First-principles data

Task: estimate the r2SCAN with HSE06 band edges result for the Ir vacancy in IrY3O6 in R-3 (3a site at x = 0, y = 0, z = 0, growth conditions giving the lowest defect formation energy) (remark: further charges may be stable).
Answer: formation energy with Fermi level at valence band top (charge -2) 1.93 eV and formation energy with Fermi level at valence band top (charge -3) 3.44 eV